Simulation summary

## Ag1 Au1 Ga2 Sm1 in P4/nmm
SevenNet-0 (machine-learned potential) results
cell volume V (Z = 2): 207.1 Å³

## Ir1 Lu1 in P6_3/mmc
PBEsol+U results
cell volume V: 84.87 Å³
number of formula units Z: 2

## Cl6 Fe1 Mn2 in Pbcn
r²SCAN+U+rVV10 results
cell volume V: 769.7 Å³
number of formula units Z: 4

## Sc6Ni16Ge7 in Fm-3m
r²SCAN results
cell volume V: 1542 Å³
number of formula units Z: 4
volume per atom: 13.29 Å³

## Al4 Ga1 N5 in R3m
PET-OMAD-S+D3(BJ) (machine-learned potential) results
cell volume V (hexagonal axes): 314.6 Å³
number of atoms in the cell: 30
volume per atom: 10.49 Å³

## La2 Pt4 Sc1 Si3 in P-4m2
r²SCAN results
cell volume V: 192.2 Å³
number of formula units Z: 1

## Co1 Dy1 Si3 in Pm-3m
GGA-PBE results
cell volume V (Z = 3): 230.9 Å³
volume per atom: 15.39 Å³

## Cs3TlTe2O8 in P-3m1
r²SCAN results
cell volume V: 319.5 Å³
number of formula units Z: 1
volume per atom: 22.82 Å³

## Co3 Ni5 Si4 in P3m1
GGA-PBEsol results
cell volume V (Z = 1): 126.1 Å³

## Ag1 As1 Cl1 Ni1 in R3m
PET-OMat-S (machine-learned potential) results
cell volume V (hexagonal axes, Z = 3): 222.2 Å³
volume per atom: 18.52 Å³

## Al3 Cu1 Ni2 Y3 in P-62m
r²SCAN results
cell volume V (Z = 1): 164.7 Å³
volume per atom: 18.30 Å³

## Ge7 Si1 in P3m1
GGA-PBEsol results
cell volume V (8 atoms): 180.3 Å³
volume per atom: 22.54 Å³